Computed values

orthorhombic In$_{3}$ZrMg$_{2}$ [Cmmm]
functional: DFT (r2SCAN)
bulk modulus: 69 GPa

Y5AgSe8 [I-4], +2.25% shear strain between [001] and [100]
functional: DFT (PBEsol)
median energy of the optical transitions: 3.977 eV
energy relative to the unstrained cell: 1.058 meV/atom
shear stress: 0.669 GPa

cubic Li$_{2}$Se [Pn$\bar{3}$m]
functional: LDA+SOC
mean electron effective mass: 0.35 m_e

orthorhombic CdP$_{2}$ [Pna2$_{1}$]
functional: DFT (r2SCAN)
remark: signs depend on the cell's orientation
second-harmonic coefficient (d33): -26.6 pm/V
second-harmonic coefficient (d32): -26.0 pm/V
second-harmonic coefficient (d31): 12.6 pm/V

La2Rh3Al [R-3m]
functional: DFT (r2SCAN)
formation energy: -0.89 eV/atom

cubic Ga$_{12}$RhLa$_{4}$ [Im$\bar{3}$m]
functional: DFT (r2SCAN)
elastic constant (C11): 141 GPa
elastic constant (C12): 44.3 GPa
elastic constant (C44): 53.7 GPa

rhombohedral ZrYPSe [R3m]
functional: DFT (r2SCAN)
states at the Fermi level: 0.27 per eV per atom

Zr5Ru4Al [P4/mmm]
functional: DFT (r2SCAN)
interband ε2 (3 eV): 21
interband ε2 (5 eV): 13

tetragonal Ni$_{4}$ScP$_{3}$ [P4/mmm]
functional: DFT (r2SCAN)
formation energy: -0.83 eV/atom

tetragonal In$_{3}$Ni$_{12}$V [P4/mmm]
functional: DFT (r2SCAN)
nearest neighbours (Ni–Ni): 2.45 Å
nearest neighbours (V–Ni): 2.45 Å
nearest neighbours (Ni–In): 2.58 Å

Zr(Se$_{0.924}$O$_{0.076}$)$_{2}$ [P$\bar{3}$m1], randomly substituted solid solution
functional: r²SCAN+rVV10
formation energy: -1.70 eV/atom

monoclinic Mg$_{2}$AsPO$_{7}$ [Cm]
functional: DFT (r2SCAN)
nearest neighbours (P–O): 1.53 Å
nearest neighbours (As–O): 1.66 Å
nearest neighbours (Mg–O): 2.02 Å

eta-Co$_{6}$W$_{6}$C
functional: DFT (r2SCAN)
plasma frequency: 2.51 eV
rms Fermi velocity: 2.00 ×10⁵ m/s
resistivity times mean free path: 17.4 ×10⁻¹⁶ Ω m²
spin polarisation of current: 12 %

Tl2ZrBr4Cl2 [C2/m]
functional: r²SCAN+rVV10
field gradient Vzz (Tl): -3.79 ×10²¹ V/m²
field gradient's asymmetry (Tl): 0.33
field gradient Vzz (Zr): -5.67 ×10²¹ V/m²
field gradient's asymmetry (Zr): 0.16
quadrupole coupling size (Zr): 24.1 MHz
highest NQR line (Zr): 7.20 MHz

Rb2LaYTe4 [P2/m]
functional: r²SCAN+D3(BJ)-ATM
volume: 38.8 Å³/atom

triclinic C$_{2}$H$_{6}$N$_{10}$S$_{2}$ [P$\bar{1}$], at 6 gigapascals
functional: DD-PBE0
theoretical band gap: 3.45 eV